Ni5 Se8 (#216); DFT-HSE06; calculated band-gap energy 0.0 eV
KLi2SbI6 (R-3); DFT-HSE06; calculated band-gap energy 3.3 eV
calcium zirconium trioxide (#167), same cell size and shape as SrZrO₃; DFT-HSE06; calculated band-gap energy 5.2 eV
Mg2HgZn2S5 (I-4m2), at 1.5 GPa; HISS+SOC; calculated band-gap energy 3.1 eV
M'-lutetium orthotantalate; r²SCANh; calculated band-gap energy 5.6 eV
In3 Sn3 Y2 (#47); DFT-r2SCAN; calculated band-gap energy 0.0 eV
Sr4MgZnSb4 (Cm), +1.5% biaxial strain in the (001) plane; DFT-r2SCAN; calculated band-gap energy 0.9 eV
C2 Ga1 Ni1 Ti4 (#187); r²SCAN+rVV10; calculated band-gap energy 0.0 eV
MoSTe (#194), random mixed crystal; DFT-HSE06; calculated band-gap energy 1.3 eV
As6 Ca5 Ga2 (#55); DFT-HSE06; calculated band-gap energy 0.7 eV
caesium bismuth telluride (#12), structure from r2SCAN with the rVV10 vdW correction; r²SCAN0; calculated band-gap energy 1.4 eV; vs experimental value: band gap 0.1 eV (approximate value)
Cl6 Mg1 Te1 (#12); DFT-HSE06; calculated band-gap energy 3.2 eV
Bi1 P3 Sc4 (#194); DFT-HSE06; calculated band-gap energy 0.0 eV
Br5 Cs1 K2 Mg1 (#71); DFT-HSE06; calculated band-gap energy 5.1 eV
Ce2 Hf1 Se5 (#62); DFT-HSE06; calculated band-gap energy 1.3 eV
Ti2Mo3Si4 (Pnma); DFT-r2SCAN; calculated band-gap energy 0.0 eV